Simulation summary

| crystal | space group | functional | ρλ product along the least favorable axis [×10⁻¹⁶ Ω m²] |
|---|---|---|---|
| Y3FeSi3 | C2/m | r2SCAN meta-GGA | 73.5 |